DFT-HSE06 run on CeHf2MoO8 (Cmmm) finished: calculated band gap = 1.70 eV
r2SCAN+rVV10 run on Yb2RbCsP2 (P4mm, tetragonal) finished: calculated band gap = 0.11 eV
LC-ωPBE run on BiScNa2Se2S2 (P2/m, monoclinic), +0.5% biaxial strain in the (001) plane finished: calculated band gap = 6.70 eV
DFT-HSE06 run on rubidium lead fluoride (RbPbF3) (R3c, rhombohedral) finished: calculated band gap = 5.21 eV
DFT (LDA) run on MgCu2SiS4 (I-42m), +0.75% biaxial strain in the (001) plane finished: calculated band gap = 1.71 eV; vs measured: unstrained MgCu2SiS4 (orthorhombic, Pmn21): band gap 3.2 eV
DFT-HSE06 run on GdYP2 (R-3m) finished: calculated band gap = 0.00 eV
DFT-HSE06 run on Ba3Sn2 (P4/mbm) finished: calculated band gap = 0.00 eV
DFT-HSE06 run on anti-PbCl2-type cesium selenide finished: calculated band gap = 2.95 eV